Calculated properties

C7H8ClNO (#14) / r2SCAN + spin-orbit coupling / band gap E_g including spin-orbit coupling (r2SCAN): 2.52 eV
Ru2TaAl (#123) / DFT-r2SCAN / bare intraband plasma frequency ħω_p: 2.43 eV / minimum unscreened plasma energy over polarizations: 1.96 eV / energy of the lowest plasmon mode: 18.76 eV / onset of interband transitions: 0.45 eV / total solar absorptance of an opaque surface: 49 % / luminous transmittance of a 10 nm thick film: 18 %
ZrPdSi (#62) / G0W0 from r2SCAN / hot-electron lifetime at 2 eV (G0W0): 7.6 fs / hot-electron inelastic mean free path at 2 eV calculated with G0W0: 2.1 nm / hot-electron inelastic mean free path at 5 eV calculated with G0W0: 0.5 nm / G0W0 quasiparticle lifetime of holes 2 eV below the Fermi level: 7.1 fs / hot-hole inelastic mean free path λ_h at 2 eV from one-shot GW: 2.3 nm
LuYPd4Al2 (P-6m2) / DFT-PBEsol / bulk modulus B_0: 121 GPa
Li2PbSnBr6 (R3) / r2SCAN+rVV10 / energy above hull (E_hull): 28 meV per atom / cohesive energy E_c: 3.10 eV/atom / D_calc: 4.77 g/cm3 / spin-orbit-corrected formation energy per atom: -1.200 eV/atom
CaAgAlF6 (P-31c), electrons / r2SCAN + spin-orbit coupling / maximum power factor divided by relaxation time at room temperature: 3.2 ×10¹⁰ W/(m K² s) / maximum power factor divided by relaxation time at 600 K: 9.3 ×10¹⁰ W/(m K² s)
BaSrCdAsP (#36) / r2SCAN+rVV10 / electron DOS mass m_de: 0.24 m0 / effective DOS N_c (T = 300 K): 2.9e+18 per cm³ / splitting between the lowest and second-lowest conduction bands: 0.36 eV / m_h*: 0.51 m0 / hole density-of-states effective mass: 0.55 m0 / N_v at room temperature: 1e+19 per cm³
CuPtF6 (#9) / r2SCAN+U / energy above hull (E_hull): 0.0 meV per atom / D_calc: 6.47 g/cm3 / spin-orbit-corrected formation energy per atom: -1.697 eV/atom
R-3m CsICl2(01-12) on I-42d ZnSnP2(101) / r2SCAN+rVV10 with HSE06 band edges / ΔE_v (CsICl2 relative to ZnSnP2): -1.69 eV / ΔE_c (CsICl2 relative to ZnSnP2): -0.200 eV
amorphous Ti33.33O66.67, S substitutional on O (SO), site-mean value, ε_F = 0 at VBM, with orthorhombic S8 and molecular O2 as reservoirs / DFT-r2SCAN (remark: the same calculation in HSE06 failed its lab check; a learned potential made the glass) / formation energy in charge state +2: -0.04 eV / formation energy in charge state +1: 2.57 eV / formation energy in charge state 0: 3.85 eV / formation energy in charge state -1: 6.72 eV
NpHfN2Te (#11) / DFT-r2SCAN / Np 6d PDOS per atom integrated over occupied states: 1.8 / occupied Np 6d band center relative to the valence band maximum: -3.87 eV / Np 5f PDOS per atom integrated over occupied states: 3.9 / occupied Np 5f band center relative to the valence band maximum: -1.26 eV / Hf 5d PDOS per atom integrated over occupied states: 2.1 / occupied Hf 5d band center relative to the valence band maximum: -3.85 eV
Y2SiO5 (P21/c), Fe on Y's site, site 4e at 0.03 0.13 0.23 / DFT-HSE06 / (2+/+) charge transition level above the VBM: 0.22 eV / (2+/+) charge transition level below the CBM: 6.30 eV / (+/0) charge transition level above the VBM: 0.40 eV / (+/0) charge transition level below the CBM: 6.12 eV / (0/-) charge transition level above the VBM: 2.99 eV / (0/-) charge transition level below the CBM: 3.53 eV